Simulation summary

Crystal & Space group & Functional & Calculated band gap [eV] & lab value \\
\hline
MgO & Fm-3m & DFT-HSE06 & 6.68 & band gap 7.8 eV (direct) \\
C11H14Cl3NO3 & P2_1 & r2SCAN+rVV10 & 4.41 & - \\